First-principles data

compound & symmetry & system & functional & remark & result \\
\hline
TaSi$_3$CGe$_3$ & R3m & - & DFT-PBEsol & - & formation energy 0.23 eV per atom \\
Tl$_2$MnCl$_3$F & Immm & - & r2SCAN+U+rVV10 & - & largest spin moment within a sphere 4.11 μB \\
Li$_4$Sr$_3$Si$_2$N$_6$ & C2/m & (110) surface plane, terminated by a half-occupied layer of Sr over N & DFT (r2SCAN) & - & empty surface states below conduction bottom 1.92 eV; tensile surface stress averaged over directions 1.5 N/m \\
YbTa$_2$B$_6$ & P6/mmm & - & DFT (r2SCAN) & - & volume 9.7 Å³ per atom \\
Mg$_6$In$_5$Bi & Immm & - & DFT (r2SCAN) & - & electrons per atom (filled shells, In 5s) 1.5; band centre from the Fermi level (filled shells, In 5s) -5.36 eV; electrons per atom (filled shells, In 5p) 2.7; band centre from the Fermi level (filled shells, In 5p) -2.98 eV; electrons per atom (filled shells, Bi 6s) 1.9; band centre from the Fermi level (filled shells, Bi 6s) -11.18 eV \\
Sc2Mo3Ge4 & Pnma & (100) surface, ending in 2 Sc over Ge & DFT (r2SCAN) & - & outer atoms move out from slab middle (Sc) -0.14 Å \\
La$_2$ZnAl & P4/mmm & (100) surface plane, terminated by ZnAl over 2 La & DFT (r2SCAN) & - & work function 4.19 eV \\
anhydrite II (CaSO$_4$) & - & - & DFT (r2SCAN) & - & quadrupole coupling size (S) 0.948 MHz; highest NQR line (S) 0.478 MHz \\
LiPbInCl$_6$ & P$\bar{3}$1c & - & r2SCAN+rVV10 & - & highest NQR line (In) 1.15 MHz; field gradient Vzz (Cl) 11.4 ×10²¹ V/m²; field gradient's asymmetry (Cl) 0.63; quadrupole coupling size (Cl) 22.6 MHz; highest NQR line (Cl) 12.0 MHz \\
LaMgGa & P-62m & (11-21) surface & RPBE & - & adsorption energy of N by RPBE -1.34 eV \\
EuRh$_2$Ge$_2$ & I4/mmm & (100) surface plane, 8.2 Å thick film & DFT-PBEsol & - & work function 4.06 eV \\
Ta$_2$FeB$_2$ & P4/mbm & - & DFT (r2SCAN) & - & rms displacement along one axis at 298 K (Ta) 0.045 Å; rms displacement along one axis at 298 K (Fe) 0.055 Å; rms displacement along one axis at 298 K (B) 0.062 Å \\
CdZnSe$_2$ & Cm & - & r2SCAN + SOC & - & undoped conductivity over relaxation time (900 K) 0.0020 ×10¹⁸ per Ω m s \\
YZnRhGe$_2$ & I$\bar{4}$m2 & (100) surface plane, 6.0 Å thick film & r2SCAN+rVV10 & - & work function 4.32 eV \\
Ca$_3$Ag$_4$Ga$_4$ & Immm & - & DFT (r2SCAN) & - & interband ε2 (0.5 eV) 93; interband ε2 (0.75 eV) 49; interband ε2 (1 eV) 27; interband ε2 (1.25 eV) 18; interband ε2 (1.5 eV) 13; interband ε2 (2 eV) 8.8 \\
In$_3$NSb$_2$ & I$\bar{4}$m2 & (100) surface plane, 6.3 Å thick film & DFT-PBEsol & - & surface energy 0.43 J/m² \\
La$_3$Mg$_3$Pd$_2$In & P$\bar{6}$2m & - & DFT (r2SCAN) & - & volume 25.2 Å³ per atom \\
Al5P2Sb3 & I-4m2 & - & DFT-PBEsol & without LO-TO splitting & highest zone-center phonon frequency 400 cm⁻¹ \\
Zr$_5$Sn$_3$P & P6$_3$/mcm & (0001) surface plane, terminated by ZrP (out of Zr$_2$P) over Zr$_3$Sn$_3$ & DFT (r2SCAN) & - & work function 3.88 eV \\
ThPtSn & F$\bar{4}$3m & - & DFT (r2SCAN) & - & mean electron effective mass 0.42 electron masses \\
La3Zn4In4 & Immm & - & DFT (r2SCAN) & - & nearest neighbours (Zn–Zn) 2.52 Å; nearest neighbours (Zn–In) 2.69 Å; nearest neighbours (La–Zn) 3.30 Å \\
Y2Zr3Ge4 & P21/c & - & DFT (r2SCAN) & - & shear modulus 69 GPa; Young's modulus 170 GPa \\
CaYPd$_4$Al$_2$ & P$\bar{6}$m2 & - & DFT-PBEsol & - & lowest optical phonon at the zone centre (negative if imaginary) 68.68 cm⁻¹; resistivity from phonons at 300 K (in the basal plane) 11.94 μΩ cm; resistivity from phonons at 300 K (along c) 22.65 μΩ cm; electron-phonon coupling constant λ 0.330; electrons' mean free path at 300 K 8.908 nm \\
MgCdS$_2$ & Cm & - & hybrid DFT (HSE06) & - & volume 24.1 Å³ per atom \\